Computed values

We ran r2SCAN+rVV10 on ThP₂S₆ [P4₂/m, #84] (T = 300 K) and found that its Λ_median of heat-carrying phonons is 58 nm, its κ-weighted median phonon speed is 1.9 km/s and its median relaxation time of heat-carrying phonons is 29 ps.
When Cs₂Ag₂TiS₄ [P4₂/mcm, #132] (T = 300 K) is calculated with r2SCAN+rVV10, the Λ_median of heat-carrying phonons is 19 nm, the κ-weighted median phonon speed is 1.6 km/s and the median relaxation time of heat-carrying phonons is 13 ps.
When K5CuPoO2 [P4/mmm] (at 300 K) is calculated with r2SCAN+rVV10, the Λ_median of heat-carrying phonons is 12 nm, the κ-weighted median phonon speed is 1.6 km/s and the median relaxation time of heat-carrying phonons is 8.3 ps.
We ran r²SCAN on AuIrS₂ [P6₃/mmc, #194] (T = 600 K) and found that its Λ_median of heat-carrying phonons is 58 nm, its κ-weighted median phonon speed is 2.5 km/s and its median relaxation time of heat-carrying phonons is 27 ps.
When InTaO₄ [C2/m, #12] (T = 300 K) is calculated with r²SCAN, the Λ_median of heat-carrying phonons is 43 nm, the κ-weighted median phonon speed is 2.6 km/s and the median relaxation time of heat-carrying phonons is 12 ps.
When perovskite KCoF₃ [Pm-3m, #221] (T = 300 K) is calculated with r2SCAN+U, the Λ_median of heat-carrying phonons is 2.6 nm, the κ-weighted median phonon speed is 2.9 km/s and the median relaxation time of heat-carrying phonons is 0.93 ps.
When RbNa₇Co₂O₆ [C2/m, #12] (T = 300 K) is calculated with r2SCAN+U, the Λ_median of heat-carrying phonons is 2.5 nm, the κ-weighted median phonon speed is 2.0 km/s and the median relaxation time of heat-carrying phonons is 1.3 ps.
We ran r²SCAN on CaAu₂(SO₄)₄ [C2/m, #12] (T = 300 K) and found that its Λ_median of heat-carrying phonons is 12 nm, its κ-weighted median phonon speed is 2.2 km/s and its median relaxation time of heat-carrying phonons is 5.5 ps.
We ran r²SCAN on Li₄TaNb₃O₁₂ [R3, #146] (T = 600 K) and found that its Λ_median of heat-carrying phonons is 8.5 nm, its κ-weighted median phonon speed is 3.4 km/s and its median relaxation time of heat-carrying phonons is 2.2 ps.
We ran r²SCAN on paratellurite (TeO₂) (T = 600 K) and found that its Λ_median of heat-carrying phonons is 7.3 nm, its κ-weighted median phonon speed is 2.1 km/s and its median relaxation time of heat-carrying phonons is 3.6 ps.
When AgCuGaF₆ [C2/c, #15] (T = 300 K) is calculated with r²SCAN, the Λ_median of heat-carrying phonons is 4.4 nm, the κ-weighted median phonon speed is 1.6 km/s and the median relaxation time of heat-carrying phonons is 2.9 ps.
We ran r²SCAN on Mg3Ta2O8 [Cmce] (at 300 K) and found that its Λ_median of heat-carrying phonons is 80 nm, its κ-weighted median phonon speed is 3.1 km/s and its median relaxation time of heat-carrying phonons is 24 ps.
We ran r2SCAN+rVV10 on zinc-blende InP [F-43m, #216] (T = 600 K) and found that its Λ_median of heat-carrying phonons is 250 nm, its κ-weighted median phonon speed is 2.5 km/s and its median relaxation time of heat-carrying phonons is 97 ps.
We ran r2SCAN+U+rVV10 on SnMoO₂ [P2/c, #13] (T = 300 K) and found that its Λ_median of heat-carrying phonons is 16 nm, its κ-weighted median phonon speed is 2.4 km/s and its median relaxation time of heat-carrying phonons is 5.1 ps.
We ran r²SCAN on Gd3MnGaS7 [P63] (at 600 K) and found that its Λ_median of heat-carrying phonons is 20 nm, its κ-weighted median phonon speed is 2.2 km/s and its median relaxation time of heat-carrying phonons is 7.8 ps.
We ran r2SCAN+rVV10 on CdZn₄Te₄S [Imm2, #44] (T = 300 K) and found that its Λ_median of heat-carrying phonons is 200 nm, its κ-weighted median phonon speed is 2.0 km/s and its median relaxation time of heat-carrying phonons is 92 ps.
When LaFeN₂ [P3₁21, #152] (T = 300 K) is calculated with r²SCAN, the Λ_median of heat-carrying phonons is 93 nm, the κ-weighted median phonon speed is 3.0 km/s and the median relaxation time of heat-carrying phonons is 31 ps.
When MgMnSi₂O₆ [C2/c, #15] (T = 300 K) is calculated with r2SCAN+U, the Λ_median of heat-carrying phonons is 12 nm, the κ-weighted median phonon speed is 3.5 km/s and the median relaxation time of heat-carrying phonons is 3.2 ps.
When ordered Ba₀.₅Sr₁.₅Sn [Pmc2₁, #26] (T = 600 K) is calculated with r²SCAN, the Λ_median of heat-carrying phonons is 6.9 nm, the κ-weighted median phonon speed is 1.6 km/s and the median relaxation time of heat-carrying phonons is 3.7 ps.
We ran r²SCAN on In2TeO6 [Pnnm] (at 300 K) and found that its Λ_median of heat-carrying phonons is 87 nm, its κ-weighted median phonon speed is 2.7 km/s and its median relaxation time of heat-carrying phonons is 27 ps.
We ran r²SCAN on Mg₃BN₃ [P4/mmm, #123] (T = 600 K) and found that its Λ_median of heat-carrying phonons is 5.3 nm, its κ-weighted median phonon speed is 4.6 km/s and its median relaxation time of heat-carrying phonons is 1.2 ps.
We ran r2SCAN+rVV10 on Hg₂SiTe₄ [I-4, #82] (T = 300 K) and found that its Λ_median of heat-carrying phonons is 85 nm, its κ-weighted median phonon speed is 1.5 km/s and its median relaxation time of heat-carrying phonons is 44 ps.
We ran r²SCAN on AlSnO(BO₃) [Pnma, #62] (T = 300 K) and found that its Λ_median of heat-carrying phonons is 63 nm, its κ-weighted median phonon speed is 3.3 km/s and its median relaxation time of heat-carrying phonons is 17 ps.
We ran r2SCAN+rVV10 on LiOH·H₂O [C2/m, #12] (T = 300 K) and found that its Λ_median of heat-carrying phonons is 9.1 nm and its κ-weighted median phonon speed is 3.3 km/s.